Simulation summary

trigonal MgCO3 [P321] was studied in DFT (r2SCAN), where its conduction-band density-of-states effective mass equals 1.1 mₑ, its effective conduction band density of states (300 K) equals 3e+19 cm^-3, its energy of the next conduction band above the lowest one equals 0.21 eV, its mh* equals 3.4 mₑ, its density of states effective mass of holes equals 15 mₑ and its Nv at 300 K equals 1.5e+21 cm^-3. Within r2SCAN+rVV10, triclinic CuRe2O8·4H2O [P-1] is found to have a conduction-band density-of-states effective mass of 17 mₑ, an effective conduction band density of states (300 K) of 1.8e+21 cm^-3, a splitting between the lowest CB and the next like-spin CB of 1.31 eV, a separation between Ec↑ and Ec↓ of 1.36 eV, a mh* of 25 mₑ and a density of states effective mass of holes of 12 mₑ. Within DFT (r2SCAN), orthorhombic BiMg2VO6 [Pnma] is found to have a conduction-band density-of-states effective mass of 4.5 mₑ, an effective conduction band density of states (300 K) of 2.4e+20 cm^-3, an energy of the next conduction band above the lowest one of 0.00 eV, a mh* of 4.2 mₑ, a density of states effective mass of holes of 9.3 mₑ and a Nv at 300 K of 7.1e+20 cm^-3. rhombohedral KAg2YF6 [R3] was studied in DFT (r2SCAN), where its conduction-band density-of-states effective mass equals 0.59 mₑ, its effective conduction band density of states (300 K) equals 1.1e+19 cm^-3, its energy of the next conduction band above the lowest one equals 3.25 eV, its mh* equals 11 mₑ, its density of states effective mass of holes equals 23 mₑ and its Nv at 300 K equals 2.7e+21 cm^-3. Within DFT (r2SCAN), rutile SnO2 [P4_2/mnm] is found to have a conduction-band density-of-states effective mass of 0.22 mₑ, an effective conduction band density of states (300 K) of 2.6e+18 cm^-3, an energy of the next conduction band above the lowest one of 4.90 eV, a mh* of 1.6 mₑ, a density of states effective mass of holes of 1.5 mₑ and a Nv at 300 K of 4.7e+19 cm^-3. orthorhombic SrCuO2I [Cmcm] was studied in DFT (r2SCAN), where its conduction-band density-of-states effective mass equals 5.8 mₑ, its effective conduction band density of states (300 K) equals 3.5e+20 cm^-3, its energy of the next conduction band above the lowest one equals 0.00 eV, its mh* equals 0.81 mₑ, its density of states effective mass of holes equals 5.6 mₑ and its Nv at 300 K equals 3.3e+20 cm^-3. Within r2SCAN+rVV10, tetragonal Ag2HgCl4 [I-4] is found to have a conduction-band density-of-states effective mass of 0.33 mₑ, an effective conduction band density of states (300 K) of 4.7e+18 cm^-3, an energy of the next conduction band above the lowest one of 2.84 eV, a mh* of 6.0 mₑ, a density of states effective mass of holes of 6.2 mₑ and a Nv at 300 K of 3.9e+20 cm^-3. Within r2SCAN+rVV10, hexagonal UHCl2 [P6_3/mmc] is found to have a conduction-band density-of-states effective mass of 2.6 mₑ, an effective conduction band density of states (300 K) of 1.1e+20 cm^-3, a splitting between the lowest CB and the next like-spin CB of 0.00 eV, a mh* of 26 mₑ, a density of states effective mass of holes of 19 mₑ and a Nv at 300 K of 2.1e+21 cm^-3. Within DFT (r2SCAN), orthorhombic YBiSiO5 [Pbca] is found to have a conduction-band density-of-states effective mass of 1.9 mₑ, an effective conduction band density of states (300 K) of 6.6e+19 cm^-3, an energy of the next conduction band above the lowest one of 0.00 eV, a mh* of 9.2 mₑ, a density of states effective mass of holes of 11 mₑ and a Nv at 300 K of 9.7e+20 cm^-3. triclinic C21H15N3O [P-1] was studied in r2SCAN+rVV10, where its conduction-band density-of-states effective mass equals 14 mₑ, its effective conduction band density of states (300 K) equals 1.3e+21 cm^-3, its energy of the next conduction band above the lowest one equals 0.00 eV, its mh* equals 16 mₑ, its density of states effective mass of holes equals 13 mₑ and its Nv at 300 K equals 1.1e+21 cm^-3. tetragonal Sr4Al6MoO16 [I-4m2] was studied in DFT (r2SCAN), where its conduction-band density-of-states effective mass equals 6.0 mₑ, its effective conduction band density of states (300 K) equals 3.7e+20 cm^-3, its energy of the next conduction band above the lowest one equals 0.16 eV, its mh* equals 2.0 mₑ, its density of states effective mass of holes equals 1.9 mₑ and its Nv at 300 K equals 6.5e+19 cm^-3. ZrPdSn [F-43m] was studied in DFT (r2SCAN), where its conduction-band density-of-states effective mass equals 1.5 mₑ, its effective conduction band density of states (300 K) equals 4.8e+19 cm^-3, its energy of the next conduction band above the lowest one equals 0.90 eV, its mh* equals 0.76 mₑ, its density of states effective mass of holes equals 2.6 mₑ and its Nv at 300 K equals 1e+20 cm^-3. Within DFT (r2SCAN), orthorhombic La2BiCuS5 [Pnma] is found to have a conduction-band density-of-states effective mass of 2.7 mₑ, an effective conduction band density of states (300 K) of 1.1e+20 cm^-3, an energy of the next conduction band above the lowest one of 0.00 eV, a mh* of 2.7 mₑ, a density of states effective mass of holes of 1.9 mₑ and a Nv at 300 K of 6.4e+19 cm^-3. Within r2SCAN+rVV10, trigonal CsCaErBr6 [P312] is found to have a conduction-band density-of-states effective mass of 6.6 mₑ, an effective conduction band density of states (300 K) of 4.3e+20 cm^-3, an energy of the next conduction band above the lowest one of 0.00 eV, a mh* of 5.4 mₑ, a density of states effective mass of holes of 11 mₑ and a Nv at 300 K of 9.7e+20 cm^-3. CaZn3F8 [Cm] was studied in DFT (r2SCAN), where its conduction-band density-of-states effective mass equals 0.52 mₑ, its effective conduction band density of states (300 K) equals 9.5e+18 cm^-3, its energy of the next conduction band above the lowest one equals 2.79 eV, its mh* equals 3.0 mₑ, its density of states effective mass of holes equals 6.9 mₑ and its Nv at 300 K equals 4.5e+20 cm^-3. monoclinic Na2PtH2F8 [C2/m] was studied in DFT (r2SCAN), where its conduction-band density-of-states effective mass equals 6.7 mₑ, its effective conduction band density of states (300 K) equals 4.4e+20 cm^-3, its energy of the next conduction band above the lowest one equals 0.21 eV, its density of states effective mass of holes equals 36 mₑ, its Nv at 300 K equals 5.4e+21 cm^-3 and its energy offset between the first and second valence bands equals 0.06 eV. C13H16AgClN2 [P-1] was studied in r2SCAN+rVV10, where its conduction-band density-of-states effective mass equals 12 mₑ, its effective conduction band density of states (300 K) equals 1e+21 cm^-3, its energy of the next conduction band above the lowest one equals 0.00 eV, its mh* equals 16 mₑ, its density of states effective mass of holes equals 7.8 mₑ and its Nv at 300 K equals 5.5e+20 cm^-3. monoclinic La2ICl5 [Pm] was studied in r2SCAN+rVV10, where its conduction-band density-of-states effective mass equals 22 mₑ, its effective conduction band density of states (300 K) equals 2.6e+21 cm^-3, its energy of the next conduction band above the lowest one equals 0.00 eV, its mh* equals 2.9 mₑ, its density of states effective mass of holes equals 3.6 mₑ and its Nv at 300 K equals 1.7e+20 cm^-3. monoclinic Ag3OsCl2F6 [C2/m] was studied in DFT (r2SCAN), where its conduction-band density-of-states effective mass equals 23 mₑ, its effective conduction band density of states (300 K) equals 2.7e+21 cm^-3, its splitting between the lowest CB and the next like-spin CB equals 0.00 eV, its mh* equals 2.4 mₑ, its density of states effective mass of holes equals 5.5 mₑ and its Nv at 300 K equals 3.2e+20 cm^-3. chalcopyrite LiGaTe2 was studied in r2SCAN+rVV10, where its conduction-band density-of-states effective mass equals 1.0 mₑ, its effective conduction band density of states (300 K) equals 2.6e+19 cm^-3, its energy of the next conduction band above the lowest one equals 0.00 eV, its mh* equals 0.57 mₑ, its density of states effective mass of holes equals 0.55 mₑ and its Nv at 300 K equals 1e+19 cm^-3. Within DFT (r2SCAN), Cs2PtH6 [Fm-3m] is found to have a conduction-band density-of-states effective mass of 2.2 mₑ, an effective conduction band density of states (300 K) of 8.1e+19 cm^-3, an energy of the next conduction band above the lowest one of 1.78 eV, a mh* of 3.1 mₑ, a density of states effective mass of holes of 12 mₑ and a Nv at 300 K of 1.1e+21 cm^-3. rhombohedral Ra2CdB6O12 [R-3] was studied in DFT (r2SCAN), where its conduction-band density-of-states effective mass equals 0.49 mₑ, its effective conduction band density of states (300 K) equals 8.7e+18 cm^-3, its energy of the next conduction band above the lowest one equals 2.00 eV, its mh* equals 3.3 mₑ, its density of states effective mass of holes equals 9.9 mₑ and its Nv at 300 K equals 7.8e+20 cm^-3. cubic Fr2YAgF6 [Fm-3m] was studied in DFT (r2SCAN), where its conduction-band density-of-states effective mass equals 0.47 mₑ, its effective conduction band density of states (300 K) equals 8.1e+18 cm^-3, its energy of the next conduction band above the lowest one equals 2.65 eV, its mh* equals 4.5 mₑ, its density of states effective mass of holes equals 22 mₑ and its Nv at 300 K equals 2.5e+21 cm^-3. LiCuNiF6 [P42nm] was studied in r2SCAN+U, where its conduction-band density-of-states effective mass equals 2.5 mₑ, its effective conduction band density of states (300 K) equals 1e+20 cm^-3, its splitting between the lowest CB and the next like-spin CB equals 0.00 eV, its separation between Ec↑ and Ec↓ equals 4.02 eV, its mh* equals 22 mₑ and its density of states effective mass of holes equals 26 mₑ.